When NaLaMgH6 in #143 is calculated with DFT-r2SCAN, the energy above hull is 24 meV/atom, the cohesive energy is 2.75 eV/atom and the density is 3.20 g/cm³.

When S vacancy in Li3TlTiS4 in P-43m is calculated with r²SCAN+rVV10 with HSE06 band edges (remark: further charges may be stable), the emission width at 300 K (hole capture at charge 0) is 0.35 eV.

Experiment gives ZnSe (zincblende, F-43m) a hole mass of 0.6 m_e. We ran DFT-r2SCAN on wurtzite zinc selenide and found that its electron density of states mass is 0.13 m_e, its effective density of conduction states at 300 K is 1.2e+18 per cm³, its distance to the next conduction band is 0.85 eV, its hole mass is 0.96 m_e, its hole density of states mass is 1.5 m_e and its effective density of valence states at 300 K is 4.7e+19 per cm³.

When MnFe2Pb3 in Cmmm is calculated with DFT-r2SCAN, the lowest optical phonon at the zone centre (negative if imaginary) is 54.18 cm⁻¹.

We ran PET-OMat-S (machine-learned potential) on CoPtNi2Si5 in #44 (+4.5% equibiaxial strain in (001)) and found that its volume is 13.9 Å³/atom.

We ran DFT-HSE06 on Li2Zn in #63 and found that its formation energy is -0.12 eV/atom.

When CuIn2PSe2 in #119 (for T = 600 K) is calculated with r²SCAN+rVV10, the median free path (heat carriers) is 110 nm, the median speed (heat carriers) is 2.2 km/s and the median lifetime (heat carriers) is 57 ps.

When Ti3C2V in #194 is calculated with DFT-HSE06, the lowest optical phonon at the zone centre (negative if imaginary) is 40.97 cm⁻¹.